Computed values

When inverse spinel magnesium orthostannate [Imma] is calculated with r2SCAN, the single-crystal elastic constant C44 is 104 GPa, the single-crystal elastic constant C55 is 89.0 GPa and the single-crystal elastic constant C66 is 51.9 GPa.
When orthorhombic YNiCu₂ [Cmcm] is calculated with r2SCAN, the single-crystal elastic constant C11 is 168 GPa, the single-crystal elastic constant C12 is 78.6 GPa, the single-crystal elastic constant C13 is 112 GPa, the single-crystal elastic constant C22 is 171 GPa, the single-crystal elastic constant C23 is 64.8 GPa and the single-crystal elastic constant C33 is 140 GPa.
We ran r2SCAN on Ba2AuO3 [Cmcm] and found that its single-crystal elastic constant C44 is 41.3 GPa, its single-crystal elastic constant C55 is 30.7 GPa and its single-crystal elastic constant C66 is 33.0 GPa.
When triclinic ordered LaSe₁.₇₅S₀.₂₅ [P1] is calculated with r²SCAN+rVV10, the single-crystal elastic constant C24 is -3.6 GPa, the single-crystal elastic constant C25 is -0.1 GPa, the single-crystal elastic constant C26 is -0.6 GPa, the single-crystal elastic constant C34 is -0.2 GPa, the single-crystal elastic constant C35 is -0.6 GPa and the single-crystal elastic constant C36 is -0.1 GPa.